First-principles data

crystal & space group & system & method & remark & result \\
\hline
Ba2TiSe4 & P21/m & - & r2SCAN+rVV10 & - & √⟨u_a²⟩ of Ba at 298 K 0.124 angstrom; root mean square displacement (RMSD) of Ba along the crystallographic b axis at 298 K 0.134 angstrom; rms thermal displacement of Ba atoms parallel to c at 298 K 0.107 angstrom; √⟨u_a²⟩ of Ti at 298 K 0.107 angstrom; root mean square displacement (RMSD) of Ti along the crystallographic b axis at 298 K 0.107 angstrom; rms thermal displacement of Ti atoms parallel to c at 298 K 0.102 angstrom \\
YSc2InN4 & Cmmm, #65 & +1% (001) biaxial strain & hybrid DFT (HSE06) & - & atomic volume 12.7 Å3/atom \\
ZrReS4 & - & neutral point defect Re(Zr) in a sheet, periodic cell with 36 atoms & hybrid DFT (HSE06) & - & theoretical width of the largest electronic gap close to EF 0.307 eV; theoretical gap between the highest occupied and lowest unoccupied levels 0.000 eV \\
Ni9Se8 & Fm-3m, #225 & - & DFT (r2SCAN) & metallic, and in good metals electrons carry most of the heat & B/G ratio 2.37; vl 4.58 km/s; vt 2.38 km/s; Debye sound velocity vD 2.67 km/s; Debye temperature 309 K; minimum lattice thermal conductivity 0.79 W/m-K \\
rhombohedral B4C & - & point defect V(B), Wyck. 18h, x/a = 0.17, y/b = 0.83, z/c = 0.14 & hybrid DFT (HSE06) & - & donor level (+/0) above Ev 0.52 eV; donor level (+/0) below Ec 2.01 eV; acceptor level (0/-) above Ev 1.28 eV; acceptor level (0/-) below Ec 1.25 eV \\
Sr2Ni3AgSb4 & P-4m2, #115 & - & DFT (r2SCAN) & - & absorptive part of the interband relative permittivity at 3 eV 10; absorptive part of the interband relative permittivity at 5 eV 8.0 \\
CuNpCl6 & C2/m, #12 & - & r2SCAN+U+rVV10 & - & barycentre of the filled part of the Cl 3p band referenced to the valence band edge Ev -2.31 eV \\
Co2P & Fm-3m, #225 & - & AM05 & - & DOS within ~0.4 eV of EF 0.744 states/eV per atom \\
Ba2CuTe3 & Cmcm, #63 & - & DFT (r2SCAN) & - & atomic volume 37.7 Å3/atom \\
Ca2Mn9O13 & P-1, #2 & - & r2SCAN+U & - & atomic volume 11.2 Å3/atom \\
Sr4RhNbO8 & Cmmm & - & DFT (r2SCAN) & - & average vibrational frequency of the strontium atoms 132 cm-1; average vibrational frequency of the rhodium atoms 266 cm-1; average vibrational frequency of the niobium atoms 272 cm-1; average vibrational frequency of the oxygen atoms 395 cm-1 \\
Pb2CdI6 & P-31m, #162 & T = 300 K & r2SCAN+rVV10 & - & force from third-order IFCs as % of that from second-order IFCs at classical thermal displacements 26; 4ph percentage of the scattering rate of heat-carrying modes 16; percent of lattice heat conduction due to interband phonon tunneling 15 \\
rutile TiO2 & P4_2/mnm, #136 & point defect Ta(Ti) & r2SCAN with HSE06 band edges & further charges may be stable & donor level (+/0) above Ev 3.22 eV; donor level (+/0) below Ec 0.16 eV \\
cubic Sc2O3 & - & (Al(Sc) + Al(Sc)) complex & hybrid DFT (HSE06) & - & acceptor level (0/-) above Ev 5.57 eV; acceptor level (0/-) below Ec 0.13 eV \\
Sn2AuI7 & P-1, #2 & - & SG4 & - & formation enthalpy -0.47 eV atom⁻¹ \\
Mg2Pb & Pnma, #62 & - & DFT (r2SCAN) & - & plasma frequency ωp 3.46 eV; Fermi-surface rms average of vF 7.02 ×10⁵ m/s; resistivity–mean free path product (ρλ) 30.2 ×10⁻¹⁶ Ω m²; minimum unscreened plasma frequency 3.03 eV; ωp,max 3.77 eV; best-axis ρλ 25.9 ×10⁻¹⁶ Ω m² \\